Computed values

BeSO4 [I-4] by DFT-r2SCAN -> volume of the unit cell 139.6 Å³, number of atoms in the cell 12
TiZr8 [P6/mmm, #191] by PET-OMAD-S (machine-learned potential) -> unit cell volume 193.8 Å³, number of atoms in the cell 9
GeCl2 [Pnma, #62] by r2SCAN+rVV10 -> unit cell volume 298.0 Å³, number of formula units Z 4
Li2SnS2Cl2 [R-3m, #166] by DFT-r2SCAN -> volume of the unit cell (hexagonal axes, Z = 3) 462.8 Å³